Calculated properties

Crystal & Symmetry & System & Method & Lowest ω$_{opt}$(Γ) from HSE06 (< 0 if imaginary) [cm-1] & ω$_{max}$(Γ) (HSE06, no LO-TO splitting) [cm-1] & Lowest phonon frequency at cell-doubling wavevectors (HSE06, negative if imaginary) [cm-1] & Wavenumber of the largest imaginary mode at the HSE06 level (written as negative, 0 if absent) [cm-1] & Maximum phonon frequency (HSE06) [cm-1] & Average phonon frequency (HSE06) [cm-1] \\
\hline
trigonal Li$_{5}$NpO$_{6}$ & P3$_{1}$12, No. 151 & element: Np & harmonic phonons in HSE06 (as a correction to r²SCAN's) & 55 & 774 & 30 & 0 & 781 & 347 \\